Calculated properties

1. ordered Rb0.75Li0.25Sn [P2_1, #4]: r²SCAN conventional cell volume 671.8 Å³, number of atoms in the cell 16, volume per atom 41.99 Å³
2. Ga2Al4P3Sb3 [P-4m2, #115]: GGA-PBEsol conventional cell volume (12 atoms) 292.1 Å³, volume per atom 24.34 Å³